Computed values

Crystal & Symmetry & Functional & Result \\
\hline
Cs2PdPo2 & #71 & HSE06 & theoretical minimum direct band gap 1.69 eV; theoretical band-gap energy (incl. SOC) 0.26 eV; theoretical SOC-corrected minimum direct gap 1.32 eV \\
Rb2BaThO4 & #10 & r2SCAN & electron effective mass 0.60 mₑ \\
K2SnO3 & #62 & r2SCAN & mean Bader atomic volume of potassium 19.7 Å^3; mean Bader atomic volume of tin 12.4 Å^3; mean Bader atomic volume of oxygen 17.6 Å^3 \\
AgGaSeS & #24 & r2SCAN & refractive index for light polarized along the a axis 2.629; index of refraction for b-polarized light 2.662; refractive index for light polarized along the c axis 2.608 \\